First-principles data

* In4N3As in Pmm2: DFT (LDA) unit-cell volume 143.1 Å³, number of formula units Z 1
* SnGe₂Te₆ in No. 15: PET-OMat-S (machine-learned potential) unit cell volume 1213 Å³, number of formula units Z 4
* Ir₇Si in No. 225: DFT (r2SCAN) cell volume (32 atoms) 447.7 Å³, volume per atom 13.99 Å³
* Mn₂SnNi₉ in No. 164: DFT (r2SCAN) cell volume 140.1 Å³, number of formula units Z 1